{"formula": "Ni9InAl2", "sg": "No. 123", "xc": "r2SCAN", "field gradient Vzz (In) [×10²¹ V/m²]": 1.60, "field gradient's asymmetry (In)": 0.00, "quadrupole coupling size (In) [MHz]": 29.9, "highest NQR line (In) [MHz]": 4.99, "field gradient Vzz (Al) [×10²¹ V/m²]": -0.08, "field gradient's asymmetry (Al)": 0.00}
{"formula": "Sc4Mg2Hf", "sg": "No. 65", "xc": "r2SCAN", "volume [Å³/atom]": 24.3}
{"formula": "V2TeSe3", "sg": "Pm", "xc": "r2SCAN+rVV10", "formation energy [eV/atom]": -0.77}
{"formula": "monoclinic Ta2O5(111) covered by orthorhombic TaB(010)", "xc": "r2SCAN+rVV10", "remark": "this method failed a lab check: work of separation", "work of separation [J/m²]": 3.31}
{"formula": "sphalerite zinc(II) selenide", "case": "Hf dopant on a Zn site", "xc": "HSE06", "remark": "further charges may be stable", "emission width at 300 K (hole capture at charge +1) [eV]": 0.32}
{"formula": "LiBiS2 (10-14) surface", "sg": "No. 166", "xc": "band alignment in G0W0 (on r2SCAN's bands)", "surface ionisation energy by G0W0 [eV]": 5.51, "surface electron affinity by G0W0 at the most stable face [eV]": 3.33}
{"formula": "Ti2TaSi2", "sg": "No. 127", "xc": "r2SCAN", "interband ε2 (3 eV)": 16, "interband ε2 (5 eV)": 8.7}
{"formula": "Sr2MnBr6", "sg": "No. 14", "xc": "r2SCAN+U+rVV10", "net magnetic moment [μB/atom]": 0.00}